DFT results

Q: What does GGA-PBE give for NaAuTe (P63/mmc)?
A: The cell volume V is 166.2 Å³ and the number of atoms in the cell is 6.

Q: What does WC give for Al$_6$Zn$_3$ZrHf$_2$ (C2/m)?
A: The cell volume V (24 atoms) is 390.7 Å³ and the volume per atom is 16.28 Å³.

Task: estimate the HSE result for gamma-tin(IV) nitride.
Answer: cell volume V 728.9 Å³ and number of formula units Z 8

Q: What does GGA-PBEsol give for SnGeSi (Imm2)?
A: The cell volume V (12 atoms) is 302.1 Å³ and the volume per atom is 25.18 Å³.

Task: estimate the SevenNet-0 (machine-learned potential) result for TiGeSi (Fdd2).
Answer: cell volume V (24 atoms) 363.4 Å³ and volume per atom 15.14 Å³

Task: estimate the GGA-PBE result for TaNiPt2 (I4/mmm).
Answer: cell volume V (Z = 2) 118.5 Å³

Task: estimate the GGA-PBEsol result for Ga$_2$NP (Cm).
Answer: cell volume V (16 atoms) 245.9 Å³

Task: estimate the HSE result for PtNiMnSc (F$\bar{4}$3m).
Answer: cell volume V (Z = 4) 252.4 Å³

Task: estimate the r²SCAN result for CdZnCu$_4$O$_8$ (F$\bar{4}$3m).
Answer: cell volume V (56 atoms) 602.8 Å³ and volume per atom 10.76 Å³

Task: estimate the r²SCAN result for In$_7$Ag (Fm$\bar{3}$m).
Answer: cell volume V (32 atoms) 798.7 Å³ and volume per atom 24.96 Å³

Task: estimate the r2SCAN+SOC result for Pd$_3$RhSc$_4$ (P4/mmm).
Answer: cell volume V 140.3 Å³, number of atoms in the cell 8 and volume per atom 17.53 Å³

Task: estimate the HSE result for AlNb2Mo3 (Cmmm).
Answer: cell volume V 192.5 Å³ and number of atoms in the cell 12

Task: estimate the LDA result for Se (Pm-3m).
Answer: cell volume V 22.30 Å³, number of atoms in the cell 1 and volume per atom 22.30 Å³

Task: estimate the r²SCAN result for ZrTlSe$_2$ (P6$_3$/mmc).
Answer: cell volume V (Z = 2) 205.0 Å³ and volume per atom 25.63 Å³

Q: What does MACE-MPA-0 (machine-learned potential) give for AlInSe$_3$ (R32)?
A: The cell volume V (hexagonal axes, 30 atoms) is 709.5 Å³ and the volume per atom is 23.65 Å³.

Task: estimate the r²SCAN result for WRh4Al3 (P4/mmm).
Answer: cell volume V (Z = 1) 108.2 Å³

Task: estimate the LDA result for Fe$_2$SrSb$_2$ (P$\bar{3}$m1).
Answer: cell volume V (5 atoms) 110.6 Å³

Task: estimate the SevenNet-l3i5 (machine-learned potential) result for SmPrO$_3$ (P2/m).
Answer: cell volume V 155.8 Å³ and number of formula units Z 2

Q: What does LDA+U give for Ga$_2$CuAsSe$_2$ (I$\bar{4}$m2)?
A: The cell volume V is 255.4 Å³ and the number of formula units Z is 2.

Task: estimate the r2SCAN+rVV10 result for SnHgAg$_2$Te$_2$S$_2$ (Fmm2).
Answer: cell volume V (32 atoms) 913.9 Å³

Task: estimate the MACE-MPA-0+D3(BJ) (machine-learned potential) result for CaCu$_2$GeTe$_4$ (I$\bar{4}$).
Answer: cell volume V (16 atoms) 480.8 Å³

Task: estimate the PET-OMat-S+D3(BJ) (machine-learned potential) result for ordered Sc$_{0.5}$In$_{0.5}$N (C2/m).
Answer: cell volume V 287.4 Å³ and number of atoms in the cell 24

Task: estimate the HSE result for WSr$_2$CO$_6$ (P$\bar{1}$).
Answer: cell volume V (Z = 1) 120.0 Å³ and volume per atom 12.00 Å³

Task: estimate the GGA-PBEsol result for Mg8Ga2SnPb (I4/mmm).
Answer: cell volume V 578.6 Å³ and number of formula units Z 2

Task: estimate the SevenNet-l3i5 (machine-learned potential) result for Ni$_3$SSe$_2$ (P3m1).
Answer: cell volume V (12 atoms) 203.8 Å³

Task: estimate the r2SCAN+SOC result for LaMgAg2In2 (P-3m1).
Answer: cell volume V 143.0 Å³ and number of formula units Z 1

Q: What does r2SCAN+rVV10 give for strontium dicarbide-II (C2/c)?
A: The cell volume V is 227.5 Å³ and the number of formula units Z is 4.

Task: estimate the optPBE-vdW result for Sn$_4$Ag$_2$Ni (C2/m).
Answer: cell volume V (14 atoms) 314.9 Å³

Task: estimate the GGA-PBEsol result for Cu$_2$NaKTeSe (C2/m).
Answer: cell volume V 565.6 Å³ and number of atoms in the cell 24

Q: What does r²SCAN give for Zn$_{11}$Mg$_2$ (Pm$\bar{3}$)?
A: The cell volume V is 592.4 Å³ and the number of atoms in the cell is 39.

Q: What does HSE give for Cu$_3$LiNa$_2$C$_6$ (R32)?
A: The cell volume V (hexagonal axes) is 686.4 Å³ and the number of formula units Z is 3.

Q: What does PET-MAD-S 1.6 (machine-learned potential) give for TaHf$_2$Mg$_3$N$_6$ (C2/m)?
A: The cell volume V (Z = 2) is 262.0 Å³ and the volume per atom is 10.92 Å³.